compound & symmetry & method & remark & result \\
\hline
AlAgCl$_3$Br & #1 & PBEsol & - & volume of the unit cell 175.0 Å³; number of atoms in the cell 6; volume per atom 29.16 Å³ \\
SnGaSr & #194 & vdW-DF-C09 & - & volume of the conventional unit cell (12 atoms) 333.8 Å³ \\
defect chalcopyrite Ga$_2$ZnSe$_4$ & - & r2SCANh & - & unit cell volume (Z = 2) 337.8 Å³ \\
HgB$_2$C$_8$As$_8$ & #164 & HSE06+D3(BJ) & - & unit-cell volume (Z = 1) 483.4 Å³ \\
Li2InAsS4 & I-42m & PET-MAD-S 1.6 (machine-learned potential) & - & cell volume V (16 atoms) 351.9 Å³; volume per atom 21.99 Å³ \\
RhNa$_2$ & #225 & r2SCAN & - & unit-cell volume 309.2 Å³; number of atoms in the cell 12 \\
ZnCd$_3$SSe$_3$ & #160 & rev-vdW-DF2 & - & unit cell volume (hexagonal axes) 648.8 Å³; number of formula units Z 3 \\
TiCdO$_2$Te & #123 & optB86b-vdW & - & cell volume (Z = 1) 87.92 Å³ \\
Cu$_2$LuLaO$_2$Te$_2$ & #99 & r2SCAN & - & conventional cell volume (Z = 1) 153.9 Å³ \\
Sn$_2$MgBeAs$_4$ & #121 & HSE06 & - & unit cell volume (Z = 2) 394.5 Å³ \\
PbBaGe$_2$O$_6$ & #123 & PBEsol & - & conventional cell volume (Z = 1) 116.4 Å³ \\
TiZrSn$_2$O$_6$ & #107 & MACE-MPA-0 (machine-learned potential) & doubtful: it relaxed to a cell whose proportions differ from the given one's by over 8% & conventional cell volume 304.9 Å³; number of atoms in the cell 20 \\
Ru$_6$ZrHf$_2$Sc$_3$ & #71 & PBEsol & - & volume of the conventional unit cell 389.0 Å³; number of formula units Z 2 \\
AuKC$_2$ & #123 & PBEsol & - & cell volume V 91.97 Å³; number of atoms in the cell 4; volume per atom 22.99 Å³ \\
half-Heusler SnAuMg & - & PET-MAD-S 1.6 (machine-learned potential) & - & unit cell volume (Z = 4) 267.4 Å³ \\
A15 IrMo$_3$ & - & revTPSS & - & unit-cell volume (8 atoms) 121.1 Å³ \\
Mn3AuN & P-4m2 & r2SCAN & - & conventional cell volume 65.82 Å³; number of atoms in the cell 5 \\
GaMgAs & #63 & r2SCAN & - & cell volume 245.8 Å³; number of formula units Z 4 \\
AgPoBr4 & Cccm & r2SCAN+rVV10 & - & volume of the conventional unit cell (24 atoms) 761.5 Å³; volume per atom 31.73 Å³ \\
Co4Mn3Fe & Im-3m & MEAM (force field) & - & volume of the conventional unit cell 183.3 Å³; number of atoms in the cell 16 \\
InZn$_5$Co$_6$ & #10 & r2SCAN & - & unit cell volume 153.6 Å³; number of atoms in the cell 12 \\
Al$_4$NiPtRu$_2$ & #166 & PET-OMat-S (machine-learned potential) & - & volume of the unit cell (hexagonal axes, 24 atoms) 320.2 Å³; volume per atom 13.34 Å³ \\
InTiLa$_2$O$_6$ & #148 & r2SCAN & - & unit cell volume (hexagonal axes, Z = 3) 396.5 Å³ \\
GaIn$_3$N$_4$ & #121 & PET-OMat-S (machine-learned potential) & - & unit-cell volume 238.4 Å³; number of formula units Z 2; volume per atom 14.90 Å³ \\
Mn$_2$Sb & #129 & PBEsol & not the ground state & unit cell volume (Z = 2) 93.37 Å³ \\
B2 HgMn & - & r2SCAN & - & cell volume V (2 atoms) 36.50 Å³ \\
Ca4Cd3Ag & Im-3m & HSE06 & - & unit cell volume (16 atoms) 450.8 Å³ \\
Na$_3$BrI$_2$ & #123 & LDA & - & volume of the conventional unit cell 169.9 Å³; number of formula units Z 1 \\
B2 HgLa & - & PBE & - & volume of the conventional unit cell 60.07 Å³; number of atoms in the cell 2 \\
PtPd$_9$Sb$_2$ & #123 & r2SCAN & - & cell volume 189.5 Å³; number of atoms in the cell 12 \\
Ba2LaAsO6 & C2/m & PBEsol+D3 & - & unit cell volume (Z = 2) 292.8 Å³ \\
Sc$_2$GeSiO$_7$ & #8 & rigid-ion Morse (force field) & - & unit cell volume (22 atoms) 266.8 Å³ \\